According to r²SCAN, GdAgO2 (P6_3/mmc, hexagonal) has a paramagnetic Curie–Weiss temperature of -27 K.
At the r²SCAN level, CaCu5-type GdCu5 shows a volume dependence of the magnetic moment, ∂ln m/∂ln V of -0.04 and a bulk modulus of elasticity of 120 GPa.
According to r²SCAN, Y3Ir2PtIn3 (P-62m, hexagonal) has an Y 4d orbital occupancy per atom of 2.0, a normalized first moment of the occupied Y 4d projected density of states about EF of -2.58 eV, an Ir 5d orbital occupancy per atom of 8.2, a normalized first moment of the occupied Ir 5d projected density of states about EF of -2.34 eV, a Pt 5d orbital occupancy per atom of 9.0 and a normalized first moment of the occupied Pt 5d projected density of states about EF of -3.52 eV.
According to r²SCAN+U shifted to the HSE06 gap, AgNi(CO3)2 (C2/c, monoclinic) has a computed optical absorption onset relative to Eg of 0.08 eV, a direct absorption edge (α = 10 μm⁻¹) of 1.85 eV, an α_direct at λ = 589 nm of 15 per μm and an ideal solar conversion efficiency of a 0.5 micron thick PV cell without phonon-assisted absorption of 25.2 %.
According to r²SCAN, La2CoNiGe4 (Amm2) has a stiffness matrix element C44 of 64.0 GPa, a stiffness matrix element C55 of 69.6 GPa and a stiffness matrix element C66 of 50.5 GPa.
According to HSE06, SrHfBr6 (C2/m, monoclinic) has a computed minimum direct band gap of 4.26 eV, a computed band gap in the presence of spin-orbit coupling of 3.96 eV and a computed smallest direct gap including spin–orbit coupling (SOC) of 4.20 eV.
According to r²SCAN with HSE06 band edges, a nickel substitutional on aluminum (Ni_Al) in AgHg2AlS4 (I-42m, tetragonal) (remark: further charges may be stable) has a zero-phonon line energy E_ZPL for capture of a hole by the defect with charge -1 of 1.01 eV, a dFC (hole capture, initial charge state -1) of 0.25 eV, an average vibrational quantum for hole capture by a center of charge -1 of 25 meV, a Huang–Rhys factor S (lower bound, hole capture, q = -1) of 10.0, a classical barrier height Eb for nonradiative h⁺ capture at q = -1 of 0.59 eV and an Eem (radiative h⁺ capture, initial charge -1) of 0.76 eV.
According to r²SCAN, Ba3Ho2WO9 (P-3m1) has a ΔHf of -3.30 eV atom⁻¹.
According to r²SCAN, SrZnGa2Ge (Imm2, orthorhombic) has an average interband ε₂ between 800 and 2500 nm of 22.
According to r²SCAN, BaRuGa2Al (P4/mmm, tetragonal) has a Ga 4p orbital occupancy per atom of 2.1, a normalized first moment of the occupied Ga 4p projected density of states about EF of -2.88 eV, an Al 3p orbital occupancy per atom of 2.0 and a normalized first moment of the occupied Al 3p projected density of states about EF of -2.96 eV.
At the r²SCAN level, Y2V2Ge2C (I4/mmm, tetragonal) shows a stiffness matrix element C11 of 242 GPa, a stiffness matrix element C12 of 60.5 GPa, a stiffness matrix element C13 of 37.8 GPa, a stiffness matrix element C33 of 220 GPa, a stiffness matrix element C44 of 60.9 GPa and a stiffness matrix element C66 of 103 GPa.
At the r²SCAN+rVV10 level, Ba4SbTe2 (I4_1/amd, tetragonal) shows a magnetic moment at the Ba site of 0.05 Bohr magnetons.
According to r²SCAN, Mg6Ga10Al (P-31m, trigonal) has a reflectivity at 450 nm of 85 %, a reflectivity at 550 nm of 85 %, a reflectivity at 633 nm of 85 % and a reflectivity at 650 nm of 85 %.
At the r²SCAN level, BaCaPb (Pnma, orthorhombic) shows a root-mean-square displacement of lead atoms along a at 298 K of 0.117 angstrom, an RMS atomic displacement (Pb, b axis, 298 K) of 0.111 angstrom and a r.m.s. amplitude of thermal vibration of Pb along the c-axis at T = 298 K of 0.118 angstrom.
At the r²SCAN level, CrNi2Pt (I-4m2, tetragonal) shows a CIE 1976 lightness of 83, a color coordinate a* of 0.00, a CIELAB b* (+ yellow, − blue) of -1 and a chroma C* of 1.
At the r²SCAN level, Ni2In3Bi (Fmm2, orthorhombic) (using the Ag2In3Bi cell parameters) (remark: doubtful: this method may have relaxed the cell to another structure than the given one) shows an electronic DOS in a window of about ±0.2 eV centered on the Fermi energy of 0.579 states/eV per atom.
According to r²SCAN, Ba4SnSb (I4_1/amd, tetragonal) has a magnetic moment at the Ba site of 0.05 Bohr magnetons and a magnetic moment at the Sn site of -0.04 Bohr magnetons.
At the r²SCAN level, Nb2VB6 (P6/mmm, hexagonal) shows an average Nb Bader charge of 1.41 e, an average V Bader charge of 1.31 e and an average B Bader charge of -0.69 e.
According to r²SCAN, the (10-12) surface of Y5Ge3C (P63/mcm) (ending in half a plane of C over Ge) has a surface energy γ of 1.08 J/m2.
According to r²SCAN, Fe2CoB2 (P4/mbm, tetragonal) has a stiffness matrix element C11 of 440 GPa, a stiffness matrix element C12 of 153 GPa, a stiffness matrix element C13 of 167 GPa, a stiffness matrix element C33 of 349 GPa, a stiffness matrix element C44 of 204 GPa and a stiffness matrix element C66 of 153 GPa.
At the r²SCAN level, La4Ni2GaGe4 (C2/m, monoclinic) (remark: metallic, and in good metals electrons carry most of the heat) shows a bulk/shear modulus ratio of 1.95, a longitudinal sound velocity of 4.27 km/s, a transverse speed of sound of 2.36 km/s, a mean acoustic wave velocity of 2.63 km/s, a Debye temperature θD of 278 K and a glass limit of κ_lat of 0.63 W/mK.
According to r²SCAN, PrMo6S8 (R-3) has an Im ε_inter at ħω = 3 eV of 14 and an Im ε_inter at ħω = 5 eV of 11.
At the r²SCAN level, TiRuPdGa (I-4m2) (on the lattice of ZrRuPdGa) shows a product of resistivity and electron mean free path along the c direction of 6.013 10⁻¹⁶ Ω m².
According to r²SCAN, ScPt4Al3 (R-3m) has a real part of the dielectric constant at a wavelength of 633 nm of -9.9 and an imaginary dielectric function ε2(633 nm) of 15.
At the r²SCAN shifted to the HSE06 gap level, Ag2Bi2SeS3 (Imm2) shows a computed optical absorption onset relative to Eg of 0.09 eV, a direct absorption edge (α = 10 μm⁻¹) of 0.80 eV, an α_direct at λ = 589 nm of 42 per μm and an ideal solar conversion efficiency of a 0.5 micron thick PV cell without phonon-assisted absorption of 17.5 %.
According to derived from AMSET without the carriers' screening of phonons (r²SCAN's bands fitted to HSE06's, with spin-orbit coupling), and from the phonons' Boltzmann equation (r²SCAN+rVV10), AgMg2InSe4 (Cm, monoclinic) has a peak n-type ZT at 600 K with the lattice thermal conductivity scaled from 300 K of 0.313.
At the HSE06 level, CdZnGe2As4 (I-4, tetragonal) shows a computed bandgap energy of 0.71 eV.
At the r²SCAN+U level, LiGdMnO3 (Cmcm, orthorhombic) shows a computed minimum direct band gap of 0.75 eV.
At the r²SCAN+D3(BJ) level, Zr2SnS5Se (P3m1) (at 2 GPa) shows an average volume per atom of 22.0 Å^3/atom.
According to PET-OMat-S (machine-learned potential), ZnPd2In (Fm-3m, cubic) has a frequency of the lowest Γ-point optical mode (negative values denote imaginary frequencies) of 101.5 cm-1.
According to r²SCAN, Ca2RhZn (P2_1/m, monoclinic) has a modulus of rigidity of 23 GPa and an E of 59 GPa.
According to r²SCAN, PdGeS (Pca2_1, orthorhombic) has a root-mean-square displacement of sulfur atoms along a at 298 K of 0.070 angstrom, an RMS atomic displacement (S, b axis, 298 K) of 0.072 angstrom and a r.m.s. amplitude of thermal vibration of S along the c-axis at T = 298 K of 0.071 angstrom.